Simulation summary

r2SCAN gives KPrSiSe4 (#4) a unit cell volume of 413.0 Å³, a number of formula units Z of 2 and a volume per atom of 29.50 Å³.

PBEsol predicts that Ca4YScSe6 (#12) has a unit cell volume of 565.3 Å³, a number of formula units Z of 2 and a volume per atom of 23.56 Å³.

r2SCAN predicts that Sr3Sc2O5Cl2 (#139) has a unit cell volume of 398.6 Å³ and a number of atoms in the cell of 24.

PBEsol gives Zr2H3 (#230) a unit cell volume (40 atoms) of 404.4 Å³ and a volume per atom of 10.11 Å³.

rev-vdW-DF2 predicts that MoGeO2 (#156) has a unit cell volume (Z = 1) of 48.87 Å³.

r²SCAN+rVV10 predicts that TiCoGe2 (#129) has a unit cell volume (Z = 2) of 113.4 Å³.

r²SCAN+U gives CsAgMnF7 (P21/m) a unit cell volume of 320.8 Å³ and a number of atoms in the cell of 20.

r2SCAN predicts that MgSiN2 (#156) has a unit cell volume of 43.21 Å³, a number of atoms in the cell of 4 and a volume per atom of 10.80 Å³.